Simulation summary

Crystal, Space group, Theory, Result
Cd₂Mg₂SSe₃, P3m1, DFT (r2SCAN), unit-cell volume 213.4 Å³; number of formula units Z 1
FeMn₁₁O₄₈P₁₂, Pm, r2SCAN+U, cell volume (72 atoms) 828.7 Å³
LaMg₁₄Y, Amm2, DFT (r2SCAN), volume of the conventional unit cell 790.1 Å³; number of formula units Z 2; volume per atom 24.69 Å³
AuFSr, P4/nmm, DFT (r2SCAN), volume of the conventional unit cell (6 atoms) 124.6 Å³
HfMoO₆Ti, P3m1, DFT (LDA), volume of the conventional unit cell 86.42 Å³; number of formula units Z 1; volume per atom 9.602 Å³
C₂Ce₂Ta, Immm, DFT (r2SCAN), conventional cell volume 169.4 Å³; number of atoms in the cell 10
AlGaTe₅, I4̄, LDA+SOC, unit cell volume 414.3 Å³; number of formula units Z 2
rock-salt CV, Fm3̄m, RPBE, cell volume 73.10 Å³; number of formula units Z 4